Calculations on Ca2RuCu3O6 in C2/m with MACE-MPA-0 (machine-learned potential) yield a unit cell volume of 340.0 Å³, a number of formula units Z of 2 and a volume per atom of 14.17 Å³.
Calculations on SrIrGa3 in I4mm with HSE06 yield a unit cell volume of 206.0 Å³ and a number of formula units Z of 2.
With GFN1-xTB (tight binding), we obtain for CoNiSi4 in P4/mmm a unit cell volume (Z = 1) of 84.92 Å³.
Calculations on Cs3BO3 in P63/m with r²SCAN+D3(BJ) yield a unit cell volume of 402.3 Å³, a number of formula units Z of 2 and a volume per atom of 28.73 Å³.
With revPBE, we obtain for chalcopyrite CdGeP2 a unit cell volume (Z = 4) of 377.6 Å³ and a volume per atom of 23.60 Å³.
Calculations on Ag2SiTe3 in Cmc2_1 with HSE06 yield a unit cell volume of 734.2 Å³ and a number of formula units Z of 4.
Calculations on MnMoN2 in P63/mmc with r2SCAN yield a unit cell volume of 79.84 Å³ and a number of atoms in the cell of 8.
Calculations on Li4CuNCl2 in Immm with r2SCAN yield a unit cell volume of 249.1 Å³ and a number of formula units Z of 2.
Calculations on Cu4ZrS4 in I-42m with SevenNet-0 (machine-learned potential) yield a unit cell volume (18 atoms) of 340.7 Å³.
With PBEsol, we obtain for MnCo4 in P-1 a unit cell volume of 53.85 Å³ and a number of formula units Z of 1.
Calculations on hexagonal BiPO4 in P3_121 with r2SCAN yield a unit cell volume of 275.0 Å³, a number of atoms in the cell of 18 and a volume per atom of 15.28 Å³.
Calculations on stannite-type Cu2ZnSiS4 with HSE06 yield a unit cell volume of 292.5 Å³, a number of atoms in the cell of 16 and a volume per atom of 18.28 Å³.
With MS1, we obtain for In4AlN2As3 in R3m a unit cell volume (hexagonal axes) of 658.1 Å³ and a number of formula units Z of 3.
With r2SCAN, we obtain for Pb3ZnTe4 in R-3m a unit cell volume (hexagonal axes) of 763.3 Å³, a number of formula units Z of 3 and a volume per atom of 31.81 Å³.
Calculations on MgGeO3 ilmenite with HSE06+D3 yield a unit cell volume (hexagonal axes, 30 atoms) of 283.5 Å³.
Calculations on CsBrCl2 in P6_3/mmc with vdW-DF yield a unit cell volume of 417.1 Å³ and a number of formula units Z of 2.
With r²SCAN+rVV10, we obtain for Nd5Sb3 in P6_3/mcm a unit cell volume (16 atoms) of 485.1 Å³ and a volume per atom of 30.32 Å³.
Calculations on SiGe in Imm2 with SCAN yield a unit cell volume of 255.5 Å³ and a number of formula units Z of 6.
With r²SCAN+rVV10, we obtain for Y8Au3Te4Se in R-3m a unit cell volume (hexagonal axes) of 1308 Å³ and a number of formula units Z of 3.
With r2SCAN, we obtain for BeP2 in I4_1/amd a unit cell volume (Z = 4) of 188.0 Å³ and a volume per atom of 15.67 Å³.
Calculations on SrGa2O(BO3)2 in R-3c with r2SCAN yield a unit cell volume (hexagonal axes, 72 atoms) of 1055 Å³.
Calculations on HfSi7C8 in Pm with GFN1-xTB (tight binding) yield a unit cell volume (Z = 1) of 189.7 Å³.
Calculations on Sn11Si in Cm with PBE yield a unit cell volume (24 atoms) of 846.3 Å³.
Calculations on CuAl4 in Immm with PBEsol yield a unit cell volume (Z = 2) of 150.5 Å³.
Calculations on Cs2AgBSe4 in Pc with r²SCAN+rVV10 yield a unit cell volume (16 atoms) of 534.1 Å³.
Calculations on Pr3FeAl3Si2 in P-62m with r2SCAN yield a unit cell volume of 191.0 Å³, a number of formula units Z of 1 and a volume per atom of 21.22 Å³.
Calculations on Fe8PbSbAs2 in I4mm with MACE-MPA-0 (machine-learned potential) yield a unit cell volume (Z = 2) of 365.2 Å³.
With LDA, we obtain for Sn3GeSe8 in P-3m1 a unit cell volume of 286.9 Å³, a number of formula units Z of 1 and a volume per atom of 23.91 Å³.
With r²SCAN+rVV10, we obtain for Pb2SnBr6 in R-3m a unit cell volume (hexagonal axes) of 935.8 Å³, a number of atoms in the cell of 27 and a volume per atom of 34.66 Å³.
Calculations on InN in R3m with PBEsol yield a unit cell volume (hexagonal axes, Z = 15) of 465.4 Å³.
Calculations on PbMnPuO5 in P-1 with r²SCAN+U yield a unit cell volume (Z = 2) of 251.5 Å³ and a volume per atom of 15.72 Å³.
With r2SCAN, we obtain for Cu2CdSiTe4 in I-4 a unit cell volume of 448.8 Å³, a number of formula units Z of 2 and a volume per atom of 28.05 Å³.